Compound	Space group	System	expt.	Method	Remark	Result
tetragonal Ra2InO3F	#129	-	-	r²SCAN + SOC	-	r2SCAN gap with SOC 2.44 eV
rhombohedral NaNdSe2	#166	-	-	r²SCAN+rVV10	4f levels left out	E above hull 0.0 meV/atom; ρ 5.02 g/cm³
orthorhombic Ba2ZrNbO6	#51	2:2 superlattice	-	r²SCAN	-	average distance from Nb to its 6 nearest neighbors 2.055 angstrom
PdCu4Ag2In2	C2/m	-	-	PBEsol	-	N(E) within ~0.2 eV of E_F 0.331 states/eV per atom
monoclinic Ca(OH)2	#15	-	-	r²SCAN	-	hole eff. mass (7° from ab-plane normal) 1.3 m_e; hole effective mass m_h* at 7° from [100] 8.3 m_e; effective hole mass parallel to b 8.4 m_e
triclinic AgGaCl3Br	#1	ε_[100] = +2%, uniaxial	-	PBEsol	-	atomic volume 29.8 Å3/atom
trigonal PaRhSbH	#156	-	-	HSE06	-	calculated band gap 0.55 eV
nevskite (BiSe)	#164	valence-band holes	-	HSE06 + SOC	-	S (600 K, doping 1e+18 cm⁻³) -31 μV K⁻¹; S (600 K, doping 1e+19 cm⁻³) -28 μV K⁻¹; S (600 K, doping 1e+21 cm⁻³) 17 μV K⁻¹
tetragonal Li3Mg2Pt3CdBi3	#119	-	-	r²SCAN	-	net magnetic moment μ 0.00 μB per atom
Zn3In2O6	R3m	-	-	r²SCAN	-	atomic volume 12.7 Å3/atom
amorphous SiMgON (29 at.% Si, 7.7 at.% Mg, 58.2 at.% O and 5.1 at.% N)	-	-	-	r²SCAN	a learned potential made the glass	formation energy -2.726 eV atom⁻¹
K2SnI6	P21/c	-	-	r²SCAN	-	shortest distance between tin and a neighbouring atom 2.880 angstrom
rhombohedral CdInPS	#160	cadmium-on-indium antisite defect, in the growth environment that most promotes this defect	-	r²SCAN+rVV10 with HSE06 band edges	-	defect formation enthalpy with the Fermi energy at midgap 0.63 eV
cubic perovskite CaNbO3	Pm-3m	-	-	r²SCAN	-	atomic volume 12.8 Å3/atom
orthorhombic Yb(OH)2Cl	#62	for T = 300 K	-	r²SCAN+rVV10	-	3rd-order/2nd-order force ratio in percent for thermal displacements with classical statistics 17
tetragonal MgCrNi6	#123	-	-	r²SCAN	-	width of the photon-energy range with hyperbolic dispersion 0.00 eV; mean interband ε″ (800–2500 nm) 56
scheelite-type AgTcO4	-	(101) slab, outermost layer Ag, subsurface O, from the bulk band edges	-	r²SCAN	-	surface ionization potential (IP) 6.73 eV
monoclinic Zr2Cu2P3	#12	-	-	r²SCAN	-	calculated band gap 0.00 eV
monoclinic Eu2Mg(BO3)2	#12	-	-	r²SCAN shifted to the HSE06 gap	-	calculated energy difference ΔE (absorption onset minus band gap) 0.17 eV; direct absorption onset at α = 10 μm⁻¹ 3.42 eV; linear absorption coefficient (direct transitions, 589 nm) 0.00 per μm; photovoltaic efficiency limit of a 0.5 μm film from direct optical transitions 7.3 %
MoxW1−xS2 (x = 0.75)/HfSe2 vdW heterojunction	-	-	-	r²SCAN+rVV10 with HSE06 band edges	-	band offset CBM(top layer) − CBM(bottom layer) 0.665 eV
hexagonal SrSb	#189	-	-	HSE06	-	calculated E_g^dir 1.36 eV; bandgap calculated with spin–orbit coupling (SOC) 0.11 eV; calculated E_g^dir (with SOC) 1.21 eV
hexagonal EuGe3	#194	-	-	r²SCAN	-	average on-site force constant of Eu 64 N/m; average on-site force constant of Ge 76 N/m
monoclinic NiWO4	#14	-	-	r²SCAN+U	-	bulk-to-shear modulus ratio 1.99; v_l 6.39 km s⁻¹; transverse sound velocity 3.50 km s⁻¹; mean sound speed 3.91 km s⁻¹; Debye characteristic temperature 524 K; minimum lattice contribution to the thermal conductivity 1.5 W m-1 K-1
kesterite Cu2ZnGeTe4	-	under biaxial strain of -1% in the (001) plane	-	PBEsol	-	atomic volume 26.3 Å3/atom
hexagonal Sc3NiAl5	#189	-	-	r²SCAN	-	Bader volume averaged over Sc sites 12.1 Å3; Bader volume averaged over Ni sites 26.0 Å3; Bader volume averaged over Al sites 19.2 Å3
monoclinic ThTa2O7	#12	valence-band holes	-	HSE06 + SOC	-	S (600 K, doping 1e+18 cm⁻³) 707 μV K⁻¹; S (600 K, doping 1e+19 cm⁻³) 508 μV K⁻¹; S (600 K, doping 1e+20 cm⁻³) 311 μV K⁻¹; S (600 K, doping 1e+21 cm⁻³) 121 μV K⁻¹
Cu2ZnGeS4 (001) [I-42m]/ZrO2 (100) [Pca21] stack	-	-	-	r²SCAN+rVV10	-	separation work 0.910 J/m2; shortest film–substrate distance 2.00 angstrom; interface dipole 0.179 eV
BaxCa1−xMoO4 (x = 0.1)	#88	statistically disordered mixed crystal	-	HSE06	-	calculated band gap 4.93 eV
amorphous hafnium titanium strontium oxide (Ti/(Hf+Ti+Sr) = 0.16, Sr/(Hf+Ti+Sr) = 0.09)	-	-	-	r²SCAN+rVV10	a learned potential made the glass	mass density 8.17 g/cm³
tetragonal TiMoN	#129	-	-	PBEsol	-	B_0 264 GPa
rhombohedral Al4C3	-	+2.25% [1-100]/[0001] shear strain	unstrained Al4C3 (R-3m): refractive index 2.7 (at 589 nm, single value)	r²SCAN	-	lowest zone-centre optic mode frequency (negative when imaginary) 176.9 cm-1; average high-frequency dielectric constant 7.248; directionally averaged long-wavelength refractive index 2.692
YbZn13	Fm-3c	-	-	r²SCAN	-	reflectivity for light of wavelength 450 nm 72 %; reflectivity for light of wavelength 550 nm 71 %; reflectivity for light of wavelength 633 nm 67 %; reflectivity for light of wavelength 650 nm 67 %